Q: What does revPBE give for cubic Ag2O [Pn-3m]?
A: The conventional cell volume (6 atoms) is 117.2 Å³.